Simulation summary

compound	symmetry	case	method	remark	result
CuHPO₃·2H₂O	P2₁/c	-	r2SCAN+rVV10	-	nearest neighbours (H–O) 0.97 Å; nearest neighbours (H–P) 1.40 Å; nearest neighbours (P–O) 1.52 Å; nearest neighbours (Cu–O) 1.92 Å
Ca₃CuRhO₆	C2/c	-	PBEsol	-	largest spin moment on one atom 0.343 μB
Fm-3m Ag(100) on F-43m InSb(100)	-	-	r2SCAN+rVV10 with HSE06 band edges	this method failed a lab check: a barrier's change between two metals on one substrate	hole barrier 0.0679 eV
ScAlN₂	Pmc2₁	Nᵢ defect	HSE06	-	transition level above valence band (+2/+1) 0.55 eV; transition level below conduction band (+2/+1) 3.67 eV; transition level above valence band (+1/0) 1.09 eV; transition level below conduction band (+1/0) 3.14 eV; transition level above valence band (0/-1) 1.78 eV; transition level below conduction band (0/-1) 2.44 eV
LuNiAl	P-62m	-	r2SCAN	-	mean interband ε2 from 800 to 2500 nm 32
Fr₂RbYbF₆	Fm-3m	-	r2SCAN	-	field gradient Vzz (F) 0.65 ×10²¹ V/m²; field gradient's asymmetry (F) 0.28
VFeGaC	P-3m1	-	r2SCAN	-	site moments (Ga) 0.00 μB
Cd₃SeS₂	Fdd2	Se_Cd defect, 16b position, fractional coordinates 0.01, 0.08, 0.5, optimal growth conditions for forming the defect	r2SCAN+rVV10 with HSE06 band edges	-	formation energy with Fermi level in mid gap 1.65 eV
Mg₂SnSe₄	I4/mmm	-	r2SCAN+rVV10	-	volume 23.2 Å³ per atom
alpha-ThSi2-type LaSi₂	-	-	GAM	doubtful: it relaxed to a cell whose proportions differ from the given one's by over 8%	lowest optical phonon at the zone centre (negative if imaginary) 117.6 cm⁻¹
Sr₂FePdO₆	R-3	-	r2SCAN+U	-	bulk modulus 156 GPa
MnPtSnO₆	P4₂nm	-	r2SCAN+U	-	mean spins with what they induce (Mn) 3 μB